Formula  Symmetry  Method  Remark  Result
Sr3Al3N5  P-1  r²SCAN  -  largest phonon frequency in the Brillouin zone 818 cm^-1; highest zone-centre LO frequency 818 cm^-1; average phonon wavenumber 376 cm^-1; Debye temperature from the mean phonon frequency 722 K; width of the largest phonon bandgap 0 cm^-1; energy of zero-point lattice vibrations 70.0 meV/atom
BiCuTeO6  Pc  r²SCAN  has imaginary modes; may be too low, without LO-TO splitting  largest phonon frequency in the Brillouin zone 689 cm^-1
Cr1 Ge1 O6 Sb1  P4_2nm  r2SCAN+U  -  largest phonon frequency in the Brillouin zone 812 cm^-1; average phonon wavenumber 433 cm^-1; Debye temperature from the mean phonon frequency 831 K; width of the largest phonon bandgap 72 cm^-1; energy of zero-point lattice vibrations 80.6 meV/atom; gravimetric heat capacity at constant volume (298 K) 0.455 J g⁻¹ K⁻¹
C10H6Cl6N2Zn  P-4b2  r2SCAN+rVV10  -  largest phonon frequency in the Brillouin zone 3205 cm^-1; average phonon wavenumber 852 cm^-1; Debye temperature from the mean phonon frequency 1634 K; width of the largest phonon bandgap 1599 cm^-1; energy of zero-point lattice vibrations 158.4 meV/atom; gravimetric heat capacity at constant volume (298 K) 0.730 J g⁻¹ K⁻¹
rhodonite (MnSiO3)  P-1  r2SCAN+U  -  largest phonon frequency in the Brillouin zone 1149 cm^-1; highest zone-centre LO frequency 1149 cm^-1; average phonon wavenumber 452 cm^-1; Debye temperature from the mean phonon frequency 866 K; width of the largest phonon bandgap 111 cm^-1; energy of zero-point lattice vibrations 84.0 meV/atom
SbBrO2F6  P2/c  r2SCAN+rVV10  -  largest phonon frequency in the Brillouin zone 1011 cm^-1; highest zone-centre LO frequency 1011 cm^-1; average phonon wavenumber 311 cm^-1; Debye temperature from the mean phonon frequency 596 K; width of the largest phonon bandgap 267 cm^-1; energy of zero-point lattice vibrations 57.8 meV/atom
Au1 Ga1 Se2  P4_2/m  r2SCAN+rVV10  -  largest phonon frequency in the Brillouin zone 285 cm^-1; average phonon wavenumber 140 cm^-1; Debye temperature from the mean phonon frequency 268 K; width of the largest phonon bandgap 7 cm^-1; energy of zero-point lattice vibrations 26.0 meV/atom; gravimetric heat capacity at constant volume (298 K) 0.223 J g⁻¹ K⁻¹
Ba1 Cu3 In1 S4  Ama2  r²SCAN  -  largest phonon frequency in the Brillouin zone 344 cm^-1; highest zone-centre LO frequency 344 cm^-1
Ag4 P10 Sn1  R3m  r²SCAN  may be too low, without LO-TO splitting  largest phonon frequency in the Brillouin zone 490 cm^-1
Na3VF6  P21/c  r2SCAN+U  -  largest phonon frequency in the Brillouin zone 605 cm^-1; highest zone-centre LO frequency 605 cm^-1; average phonon wavenumber 253 cm^-1; Debye temperature from the mean phonon frequency 486 K; width of the largest phonon bandgap 47 cm^-1; energy of zero-point lattice vibrations 47.1 meV/atom
Ga1 O4 Sc1 Zn1  Imma  r²SCAN  -  largest phonon frequency in the Brillouin zone 689 cm^-1; highest zone-centre LO frequency 689 cm^-1; average phonon wavenumber 358 cm^-1; Debye temperature from the mean phonon frequency 686 K; width of the largest phonon bandgap 0 cm^-1; energy of zero-point lattice vibrations 66.5 meV/atom
Se4 Sn1 Te1  P2/m  r2SCAN+rVV10  may be too low, without LO-TO splitting  largest phonon frequency in the Brillouin zone 249 cm^-1
B6 Ga4 O15  R3  r²SCAN  -  largest phonon frequency in the Brillouin zone 1462 cm^-1; highest zone-centre LO frequency 1462 cm^-1; average phonon wavenumber 586 cm^-1; Debye temperature from the mean phonon frequency 1125 K; width of the largest phonon bandgap 178 cm^-1; energy of zero-point lattice vibrations 109.0 meV/atom
La2Hf2O7 pyrochlore  -  r²SCAN  -  largest phonon frequency in the Brillouin zone 760 cm^-1; average phonon wavenumber 308 cm^-1; Debye temperature from the mean phonon frequency 591 K; width of the largest phonon bandgap 61 cm^-1; energy of zero-point lattice vibrations 57.3 meV/atom; gravimetric heat capacity at constant volume (298 K) 0.297 J g⁻¹ K⁻¹
B6 Ba2 O12 Pb1  R-3c  r²SCAN  -  largest phonon frequency in the Brillouin zone 1528 cm^-1; average phonon wavenumber 559 cm^-1; Debye temperature from the mean phonon frequency 1072 K; width of the largest phonon bandgap 185 cm^-1; energy of zero-point lattice vibrations 103.9 meV/atom; gravimetric heat capacity at constant volume (298 K) 0.432 J g⁻¹ K⁻¹
MgZn4Te5  P3m1  r2SCAN+rVV10  -  largest phonon frequency in the Brillouin zone 304 cm^-1; average phonon wavenumber 135 cm^-1; Debye temperature from the mean phonon frequency 258 K; width of the largest phonon bandgap 58 cm^-1; energy of zero-point lattice vibrations 25.0 meV/atom; gravimetric heat capacity at constant volume (298 K) 0.258 J g⁻¹ K⁻¹